According to r2SCAN, La4ON3 in Pm-3m has a unit cell volume (Z = 1) of 145.5 Å³.
According to Stillinger-Weber (force field), Cd$_{3}$S$_{2}$Se in P6$_{3}$mc, No. 186 has a unit cell volume (12 atoms) of 309.1 Å³.